DFT results

Crystal, Space group, Method, Remark, Result
In4Sn2SeS, #82, r2SCAN, -, ω_max(Γ) of the simulation cell 217.2 cm-1; ΔE_mix vs. I-42d In2SnSe and I-42d In2SnS 1.169 meV per atom
Pt10NiPd, #8, r2SCAN, doubtful, ω_max(Γ) of the simulation cell 200.6 cm-1